CS$_{2}$ (carbon disulfide) [Cmce], (010)-plane biaxial strain: +4.5% by r2SCAN+D3(BJ) -> volume per atom 26.9 A^3/atom
Y$_{2}$ScPt$_{6}$Pd$_{3}$ [C2/m] by PET-OMat-S (machine-learned potential) -> VRH shear modulus G 65.73 GPa, aggregate Young's modulus Y (VRH) 173.3 GPa, ω$_{max}$(Γ) of the simulation cell 213.6 cm-1, mixing enthalpy with respect to P4/mmm YPt$_{2}$Pd and P4/mmm ScPt$_{2}$Pd 8.228 meV/atom, Poisson's ratio ν$_{H}$ in the Hill approximation 0.318, polycrystalline longitudinal sound velocity 4.206 km/s
Al-N glass (50 at.% N, balance Al), Ta atom occupying an Al site, site-to-site average by HSE06 hybrid DFT (remark: this method failed its lab check in oxides; a learned potential made the glass) -> ε(2+/1+) − E$_{v}$ 2.11 eV, E$_{c}$ − ε(2+/1+) 1.41 eV, ε(1+/0) − E$_{v}$ 2.51 eV, donor ionization energy (1+/0) 1.01 eV, acceptor ionization energy (0/1−) 3.15 eV
Cm$_{5}$O$_{4}$(SeO$_{3}$)$_{2}$Cl$_{3}$ [C2/m] by r2SCAN meta-GGA -> total magnetization 0.00 μB per formula unit
Ti$_{4}$Ta$_{2}$Ge$_{5}$ [Ibam] by r2SCAN meta-GGA -> plasma frequency ω$_{p}$ 1.57 eV, rms band velocity at the Fermi level 1.85 ×10⁵ m/s, ρλ 41.3 ×10⁻¹⁶ Ω m², smallest intraband plasma frequency 1.25 eV, ω$_{p}$,max 1.72 eV, ρ × λ (best axis) 35.6 ×10⁻¹⁶ Ω m²
GeN$_{2}$S$_{2}$O$_{8}$F$_{6}$ [P2$_{1}$/c] by HSE06 hybrid DFT -> calculated band-gap energy 3.56 eV
EuGeN$_{2}$ [I$\bar{4}$2d] by HSE06 hybrid DFT -> calculated band-gap energy 2.26 eV
Ni7Hg [Fm-3m] by HSE06 hybrid DFT -> lowest zone-center optical phonon frequency (negative if imaginary) 95.37 cm-1
orthorhombic Ni$_{2}$Si (001)/monoclinic Cu$_{6}$Sn$_{5}$ (100) stack by r2SCAN+rVV10 -> separation work 2.68 J/m^2, shortest interatomic distance across the interface 2.36 Å, work function difference (Ni$_{2}$Si minus Cu$_{6}$Sn$_{5}$) 0.15 eV
trirutile Cr$_{2}$WO$_{6}$ by r2SCAN meta-GGA -> bulk modulus B$_{0}$ 233 GPa
Ta6WFe5 [Cmmm] by r2SCAN meta-GGA -> volume per atom 14.8 A^3/atom
Pb$_{3}$O$_{4}$ (red lead) [P4$_{2}$/mbc], p-type carriers by r2SCAN with spin–orbit coupling -> absolute Seebeck coefficient S(T = 900 K) at doping level N = 1e+18 cm⁻³ 756 μV/K, absolute Seebeck coefficient S(T = 900 K) at doping level N = 1e+19 cm⁻³ 560 μV/K, absolute Seebeck coefficient S(T = 900 K) at doping level N = 1e+20 cm⁻³ 361 μV/K, absolute Seebeck coefficient S(T = 900 K) at doping level N = 1e+21 cm⁻³ 162 μV/K
Li2NiMn2AlO8 [C2/m] by r2SCAN+U -> shear modulus 82 GPa, Young's modulus E 209 GPa
Y$_{2}$C/GaN (10$\bar{1}$0) interface by r2SCAN with HSE06 band edges (remark: this method failed its lab check) -> electron barrier height 0.57 eV, hole barrier height 2.58 eV
BaCoNbO$_{5}$ [C2/c] by r2SCAN+U shifted to the HSE06 gap -> long-wavelength index of refraction 2.18, ε$_{∞}$ 4.73, optical constant n at 589 nm 2.30, double refraction at long wavelengths 0.112, optical anisotropy Δn (589 nm) 0.165, constringence 10
HfTiAsP [P$\bar{3}$m1] by r2SCAN meta-GGA -> mean Hf Bader volume 13.4 Å³, mean Ti Bader volume 10.1 Å³, mean As Bader volume 24.5 Å³, mean P Bader volume 22.0 Å³
ZnAl$_{2}$Te$_{4}$ (zinc aluminum telluride) [P$\bar{4}$2m] by SCAN0 -> calculated minimum vertical band gap 3.190 eV
ZnGa$_{3}$ON$_{3}$ [P1], Li atom occupying a Zn lattice site, site 1a: 0.16 0.82 0.25 by r2SCAN with HSE06 band edges (remark: further charges may be stable) -> emission FWHM at 300 K for electron capture in charge state 0 0.50 eV
Sc$_{2}$Zn$_{2}$In [P4/mbm] by r2SCAN meta-GGA -> bulk modulus B$_{0}$ 79 GPa
K$_{4}$Au$_{2}$SbAs [Amm2] by r2SCAN+rVV10 -> number of electrons in occupied 3p states per K atom 6.0, barycentre of the filled part of the K 3p band referenced to the valence band edge E$_{v}$ -14.73 eV, number of electrons in occupied 5d states per Au atom 9.8, barycentre of the filled part of the Au 5d band referenced to the valence band edge E$_{v}$ -3.77 eV, number of electrons in occupied 5s states per Sb atom 1.7, barycentre of the filled part of the Sb 5s band referenced to the valence band edge E$_{v}$ -8.57 eV
NiInCr$_{4}$Se$_{8}$ [F$\bar{4}$3m] by r2SCAN meta-GGA -> calculated band-gap energy 0.42 eV
SmPdHg [P$\bar{6}$2m] by r2SCAN meta-GGA -> small-sphere absorption in water over the 400–700 nm range 19 μm²/μm³, small-sphere absorption in water over the 700–1350 nm range 6.8 μm²/μm³
NbNiGa [F-43m], at 600 K by r2SCAN meta-GGA -> median mean free path of heat-carrying phonons 25 nm, median v$_{g}$ of heat-carrying phonons 3.2 km/s, median lifetime of heat-carrying phonons 7.0 ps
Rb$_{2}$CuVCl$_{6}$ [P$\bar{3}$m1] by MACE-MPA-0 (machine-learned potential) -> formation enthalpy -1.51 eV atom⁻¹